{"formula": "Li3TiSbO6", "sg": "C2, monoclinic", "xc": "r2SCAN meta-GGA", "ΔE vs. competing phases [meV per atom]": 61}
{"formula": "K2BeCl4", "sg": "I-42m, tetragonal", "xc": "HSE06 hybrid DFT", "calculated direct band gap [eV]": 6.99}
{"formula": "LuPt2BeSi", "sg": "P4/nmm, tetragonal", "xc": "r2SCAN meta-GGA", "formation enthalpy [eV/atom]": -0.99}
{"formula": "NaVWO6", "sg": "Cc, monoclinic", "xc": "r2SCAN meta-GGA", "mass density [g/cm^3]": 4.56, "ΔE vs. competing phases [meV per atom]": 58, "cohesive energy per atom [eV/atom]": 5.78}
{"formula": "Rb3YF6", "sg": "R-3, rhombohedral", "xc": "r2SCAN meta-GGA", "mass density [g/cm^3]": 3.60, "cohesive energy per atom [eV/atom]": 4.72}
{"formula": "Na3Cu4Se4", "sg": "P2/m, monoclinic", "xc": "r2SCAN+rVV10", "net magnetization [μ_B/atom]": 0.00}
{"formula": "Sc3IF8", "sg": "P4/mmm", "xc": "r2SCAN, harmonic", "lowest zone-centre optical mode frequency calculated with r2SCAN (negative if imaginary) [1/cm]": 33, "highest q = 0 phonon frequency from the analytic part of the r2SCAN dynamical matrix [1/cm]": 619, "minimum r2SCAN phonon frequency at cell-doubling zone-boundary points (negative if imaginary) [1/cm]": 12, "r2SCAN most negative phonon frequency (0 if no imaginary modes) [1/cm]": 0, "highest phonon frequency calculated with r2SCAN [1/cm]": 658, "mean vibrational frequency from the r²SCAN functional [1/cm]": 256}
{"formula": "AuAlO3", "sg": "C2/m, monoclinic", "xc": "r2SCAN+rVV10", "net magnetization [μ_B/atom]": 0.00}
{"formula": "SrAl4", "sg": "I4/mmm, tetragonal", "xc": "r2SCAN meta-GGA", "remark": "without LO-TO splitting", "highest Γ-point phonon frequency [1/cm]": 370}
{"formula": "Li2SrAs2", "sg": "I4/mmm", "xc": "r2SCAN meta-GGA", "mass density [g/cm^3]": 4.07, "ΔE vs. competing phases [meV per atom]": -15, "cohesive energy per atom [eV/atom]": 3.13}
{"formula": "RbPCl6", "sg": "R-3m, rhombohedral", "xc": "r2SCAN+rVV10", "net magnetization [μ_B/atom]": 0.00}
{"formula": "Au2TcI6", "sg": "C2/m, monoclinic", "xc": "r2SCAN+rVV10", "net magnetization [μ_B/atom]": 0.00}
{"formula": "Cs4PtAu3", "sg": "P-6m2", "xc": "r2SCAN+rVV10", "net magnetization [μ_B/atom]": 0.00}
{"formula": "RuSi4P4", "sg": "P1, triclinic", "xc": "r2SCAN meta-GGA", "mass density [g/cm^3]": 3.70, "ΔE vs. competing phases [meV per atom]": -76, "cohesive energy per atom [eV/atom]": 4.69}
{"formula": "LiSb(CO3)2", "sg": "R-3, rhombohedral", "case": "gap: HSE06, wavelength: 589, thickness: 500", "xc": "HSE06 (with r2SCAN's spin-orbit coupling added)", "calculated fundamental gap including spin–orbit effects [eV]": 4.35, "calculated direct–fundamental bandgap difference ΔE_g with spin-orbit coupling (SOC) [eV]": 0.13}
{"formula": "YScN2", "sg": "C2/m", "case": "+1.6% uniaxial strain along [100], other dimensions held", "xc": "PW91", "remark": "doubtful: the gap is so narrow that the bands may be crossed or inverted", "calculated electronic band gap [eV]": 0.10}